Simulation summary

crystal & space group & functional & remark & result \\
\hline
Cs2V5O13 & I4mm & r2SCAN+U & - & volume of the conventional unit cell (Z = 2) 716.0 Å³; volume per atom 17.90 Å³ \\
monoclinic wolframite-type CuWO4 & P2/c & r²SCAN & not the ground state & cell volume V 130.3 Å³; number of atoms in the cell 12 \\
Be2Zn3S3Te2 & R3m & MACE-MPA-0 (machine-learned potential) & - & unit-cell volume (hexagonal axes) 636.4 Å³; number of atoms in the cell 30 \\
CaIr2Sn & #63 & r²SCAN & - & unit cell volume 316.8 Å³; number of formula units Z 4 \\
Sc3Rh3Ge2Si & #189 & PBEsol & - & unit cell volume (Z = 1) 141.7 Å³ \\
Mo2Ru5 & #166 & PET-OMAD-S (machine-learned potential) & - & unit cell volume (hexagonal axes) 292.6 Å³; number of atoms in the cell 21; volume per atom 13.93 Å³ \\
AuGaSeTe & #164 & LDA & - & conventional cell volume 192.6 Å³; number of atoms in the cell 8 \\
Ba2CdGa2O6 & #12 & r2SCAN+D3(BJ)-ATM & - & unit-cell volume 351.5 Å³; number of atoms in the cell 22 \\